First-principles data

According to r²SCAN + SOC, FrLiCdO2 (C2/m, #12) has a valence spin splitting of 0.00 meV, a valence spin splitting coefficient α of 0.00 eV Å, a conduction spin splitting of 0.00 meV and a conduction spin splitting coefficient α of 0.00 eV Å. At the r²SCAN + SOC level, RbBaGaF6 (P-31c, #163) shows a valence spin splitting of 0.00 meV, a valence spin splitting coefficient α of 0.00 eV Å, a conduction spin splitting of 0.00 meV and a conduction spin splitting coefficient α of 0.00 eV Å. According to r²SCAN + SOC, LiBH4·H2O (P21/c, #14) has a valence spin splitting of 0.00 meV, a valence spin splitting coefficient α of 0.00 eV Å, a conduction spin splitting of 0.00 meV and a conduction spin splitting coefficient α of 0.00 eV Å. According to r²SCAN + SOC, Ti2Pt2InBi (I-42d) has a valence spin splitting of 0.00 meV and a conduction spin splitting of 0.00 meV.